DFT results

WO(PO4) (Pna21) by r2SCAN+U → Curie point 33 K, magnetic ordering temperature in the mean-field approximation 156 K, Curie–Weiss temperature 156 K, magnon energy bandwidth 161 meV
Co6SrY12 (Im-3, cubic) by DFT-r2SCAN → Curie point 188 K, magnetic ordering temperature in the mean-field approximation 349 K, Curie–Weiss temperature 349 K
O6ScSr2Zr (C2/m, monoclinic) by DFT-r2SCAN → Curie point 130 K, magnetic ordering temperature in the mean-field approximation 168 K, Curie–Weiss temperature 168 K, magnon energy bandwidth 778 meV
FeS4V2 (C2/m, monoclinic) by DFT-r2SCAN → Curie point 423 K, magnetic ordering temperature in the mean-field approximation 673 K, Curie–Weiss temperature -255 K, magnon energy bandwidth 327 meV
Ca2MnNiO6 (P312, trigonal) by r2SCAN+U → Curie point 5.4 K, magnetic ordering temperature in the mean-field approximation 18 K, Curie–Weiss temperature 18 K, magnon energy bandwidth 6.2 meV, spin-wave stiffness 3.7 meV Å², exchange stiffness A 0.04 pJ/m
AgO6RuSr2 (R3, rhombohedral) by DFT-r2SCAN → Curie point 392 K, magnetic ordering temperature in the mean-field approximation 533 K, Curie–Weiss temperature -297 K, magnon energy bandwidth 338 meV, spin-wave stiffness 1700 meV Å², exchange stiffness A 5.1 pJ/m
AsO6PtSr (P312, trigonal) by DFT-r2SCAN → Curie point 86 K, magnetic ordering temperature in the mean-field approximation 178 K, Curie–Weiss temperature 178 K, magnon energy bandwidth 150 meV
Bi2CrInO6 (P2_1/c, monoclinic) by r2SCAN+U → Curie point 6.8 K, magnetic ordering temperature in the mean-field approximation 9.9 K, Curie–Weiss temperature 9.9 K, magnon energy bandwidth 3.1 meV, spin-wave stiffness 5.5 meV Å², exchange stiffness A 0.05 pJ/m
BFeMnO4 (Pnma, orthorhombic) by r2SCAN+U → Curie point 136 K, magnetic ordering temperature in the mean-field approximation 298 K, Curie–Weiss temperature -447 K, magnon energy bandwidth 38 meV
KMnF4 (P21/c) by r2SCAN+U → Curie point 25 K, magnetic ordering temperature in the mean-field approximation 60 K, Curie–Weiss temperature 60 K, magnon energy bandwidth 15 meV [experimental value: Curie-Weiss temperature -45 K (powder, magnetic susceptibility)]
Rh2ScSn (Fm-3m, cubic) by DFT-r2SCAN → Curie point 183 K, magnetic ordering temperature in the mean-field approximation 243 K, Curie–Weiss temperature 243 K, magnon energy bandwidth 627 meV
CaLa2CoO6 (P21/c) by r2SCAN+U → Curie point 1.1 K, magnetic ordering temperature in the mean-field approximation 1.6 K, Curie–Weiss temperature 1.6 K, magnon energy bandwidth 1.5 meV, spin-wave stiffness 2.8 meV Å², exchange stiffness A 0.01 pJ/m
K3Ag2MnCl8 (P-3m1) by DFT-r2SCAN → Curie point 202 K, magnetic ordering temperature in the mean-field approximation 405 K, Curie–Weiss temperature 405 K, magnon energy bandwidth 79 meV
RhRu4V5 (P4/mmm, tetragonal) by DFT-r2SCAN → Curie point 545 K, magnetic ordering temperature in the mean-field approximation 641 K, Curie–Weiss temperature 640 K, magnon energy bandwidth 671 meV
C3CrY3 (Cmcm, orthorhombic) by DFT-r2SCAN → Curie point 64 K, magnetic ordering temperature in the mean-field approximation 83 K, Curie–Weiss temperature 82 K, magnon energy bandwidth 253 meV
O6OsSr2Zr (C2/m, monoclinic) by DFT-r2SCAN → Curie point 369 K, magnetic ordering temperature in the mean-field approximation 471 K, Curie–Weiss temperature 471 K, magnon energy bandwidth 170 meV
Co6SiY12 (Im-3, cubic) by DFT-r2SCAN → Curie point 193 K, magnetic ordering temperature in the mean-field approximation 345 K, Curie–Weiss temperature 345 K
F6LiMn2 (C2, monoclinic) by r2SCAN+U → Curie point 27 K, magnetic ordering temperature in the mean-field approximation 69 K, Curie–Weiss temperature 67 K, magnon energy bandwidth 16 meV, spin-wave stiffness 5.6 meV Å², exchange stiffness A 0.19 pJ/m
O6TaV2 (Amm2, orthorhombic) by r2SCAN+U → Curie point 151 K, magnetic ordering temperature in the mean-field approximation 246 K, Curie–Weiss temperature 221 K, magnon energy bandwidth 175 meV, spin-wave stiffness 152 meV Å², exchange stiffness A 1.9 pJ/m
Co2GeLa (P6_3/mmc, hexagonal) by DFT-r2SCAN → Curie point 661 K, magnetic ordering temperature in the mean-field approximation 1450 K, Curie–Weiss temperature 1450 K, magnon energy bandwidth 1100 meV
CsLiMoF6 (C2) by r2SCAN+U → Curie point 0.43 K, magnetic ordering temperature in the mean-field approximation 0.63 K, Curie–Weiss temperature 0.63 K, magnon energy bandwidth 0.25 meV, spin-wave stiffness 0.72 meV Å², exchange stiffness A 0.00 pJ/m
AuCrTi2 (P4/mmm, tetragonal) by DFT-r2SCAN → Curie point 461 K, magnetic ordering temperature in the mean-field approximation 709 K, Curie–Weiss temperature 709 K
F4Ni (C2/m, monoclinic) by r2SCAN+U+rVV10 → Curie point 5.3 K, magnetic ordering temperature in the mean-field approximation 14 K, Curie–Weiss temperature 14 K, magnon energy bandwidth 5.7 meV
GaMnV6 (Pm-3, cubic) by DFT-r2SCAN → Curie point 412 K, magnetic ordering temperature in the mean-field approximation 558 K, magnon energy bandwidth 328 meV